Calculated properties

Compound & Symmetry & Functional & Remark & Enthalpy of mixing ΔH_mix from the R-3m end members Mg2AgZn3 and Mg2AgHg3 [meV atom⁻¹] \\
\hline
AgHgMg2Zn2 & C2/m, monoclinic & hybrid DFT (HSE06) & doubtful: the cell and its end members may not have kept one structure & -7.844 \\